Calculated properties

| crystal | symmetry | theory | result |
|---|---|---|---|
| MgInGaTe4 | I-4 | r²SCAN+rVV10 and r²SCAN | stiffness coefficient c16 1.4 GPa |
| TiCuSn | I4/mmm | r²SCAN | ρ × λ (worst axis) 30.4 ×10⁻¹⁶ Ω m² |